Within r²SCAN+D3(BJ), Mg3ZnS4 (space group R-3m) is found to have a conventional cell volume (hexagonal axes) of 406.5 Å³, a number of formula units Z of 3 and a volume per atom of 16.94 Å³.
Within DFT (PBEsol), chalcopyrite CdGeAs2 (space group I-42d) is found to have a unit cell volume (16 atoms) of 399.5 Å³.